First-principles data

| Crystal | Symmetry | System | Functional | Remark | Result |
|---|---|---|---|---|---|
| orthorhombic Ba2SiO4 | No. 62 | C substituting for O (C_O), Wyckoff site 4c, atomic coordinates 0.49, 0.25, 0.58 | r2SCAN with HSE06 band edges | - | no. of unpaired e⁻ (charge +4) 0.00; no. of unpaired e⁻ (charge +2) 0.00; no. of unpaired e⁻ (charge +1) 1; no. of unpaired e⁻ (charge 0) 2; no. of unpaired e⁻ (charge -1) 1 |
| CaCN2 | No. 166 | Mn substituting for Ca (Mn_Ca) | r2SCAN with HSE06 band edges | - | no. of unpaired e⁻ (charge +2) 3; no. of unpaired e⁻ (charge +1) 4; no. of unpaired e⁻ (charge 0) 5 |
| RbAgSe4 | No. 19 | I substituting for Se (I_Se), on the 4a site, fractional coordinates 0.19, 0.86, 0.1 | r2SCAN+rVV10 with HSE06 band edges | - | no. of unpaired e⁻ (charge +1) 0.00; no. of unpaired e⁻ (charge 0) 1; no. of unpaired e⁻ (charge -1) 0.00 |
| InAlSb2 | No. 115 | Si substituting for Al (Si_Al) | r2SCAN+rVV10 with HSE06 band edges | - | no. of unpaired e⁻ (charge +1) 0.00; no. of unpaired e⁻ (charge 0) 1 |
| C16H6O8Pb2 | No. 12 | S substituting for O (S_O), 8j, frac. coords. 0.2 0.19 0.79 | r2SCAN+rVV10 with HSE06 band edges | - | no. of unpaired e⁻ (charge +1) 1; no. of unpaired e⁻ (charge 0) 0.00; no. of unpaired e⁻ (charge -1) 1 |
| Ba(AsF6)2 | No. 1 | F vacancy (V_F), on the 1a site, fractional coordinates 0.89, 0.35, 0.21 | r2SCAN+rVV10 with HSE06 band edges | - | no. of unpaired e⁻ (charge +1) 0.00; no. of unpaired e⁻ (charge 0) 1; no. of unpaired e⁻ (charge -1) 0.00 |
| double perovskite Ca2ScSbO6 | - | Mg substituting for Sc (Mg_Sc) | r2SCAN with HSE06 band edges | further charges may be stable | no. of unpaired e⁻ (charge +1) 0.00; no. of unpaired e⁻ (charge 0) 1; no. of unpaired e⁻ (charge -1) 0.00 |
| Y2ZnSe4 spinel | - | Mg substituting for Y (Mg_Y) | r2SCAN+rVV10 with HSE06 band edges | further charges may be stable | no. of unpaired e⁻ (charge 0) 1; no. of unpaired e⁻ (charge -1) 0.00 |
| Zn2Te3O8 | No. 15 | antisite Zn on the Te sublattice (Zn_Te), 4e (0, 0.87, 0.25) | r2SCAN with HSE06 band edges | further charges may be stable | no. of unpaired e⁻ (charge -1) 1; no. of unpaired e⁻ (charge -2) 0.00 |
| γ-Si3N4 | - | Si vacancy (V_Si), 16d: 0.5, 0.5, 0.5 | r2SCAN with HSE06 band edges | - | no. of unpaired e⁻ (charge +4) 0.00; no. of unpaired e⁻ (charge +3) 1; no. of unpaired e⁻ (charge +2) 0.00; no. of unpaired e⁻ (charge +1) 5; no. of unpaired e⁻ (charge 0) 2; no. of unpaired e⁻ (charge -1) 3 |
| hexagonal antiperovskite Ba3SbN | P63/mmc | interstitial Ba | r2SCAN+rVV10 with HSE06 band edges | - | no. of unpaired e⁻ (charge +2) 0.00; no. of unpaired e⁻ (charge +1) 1 |
| Sr6ScAl(BO3)6 | No. 148 | B vacancy (V_B) | r2SCAN with HSE06 band edges | - | no. of unpaired e⁻ (charge +2) 1; no. of unpaired e⁻ (charge +1) 0.00; no. of unpaired e⁻ (charge 0) 1; no. of unpaired e⁻ (charge -1) 0.00; no. of unpaired e⁻ (charge -2) 1; no. of unpaired e⁻ (charge -3) 0.00 |